Computed values

Calculations on hole carriers in monoclinic ZnInGaTe₂Se₂ (C2) with r2SCAN + SOC yield a S at carrier concentration 1e+18 cm⁻³ and T = 900 K of 616 μV/K, a S at carrier concentration 1e+19 cm⁻³ and T = 900 K of 421 μV/K, a S at carrier concentration 1e+20 cm⁻³ and T = 900 K of 243 μV/K and a S at carrier concentration 1e+21 cm⁻³ and T = 900 K of 120 μV/K.
With r2SCAN, we obtain for rhombohedral Ca₂YPt₉ (R3̄m) a computed band-gap energy of 0.00 eV.
Calculations on trigonal FeRhIr (P3m1) with r2SCAN yield a perceptual lightness L* of 87, a color coordinate a* of 1, a b* of 1 and a chroma C* of 2.
With PET-OMAD-S (machine-learned potential), we obtain for tetragonal BeAg₂GeS₄ (I4̄2m) a lowest Γ-point phonon frequency excluding acoustic modes (imaginary reported as negative) of 60.38 cm-1.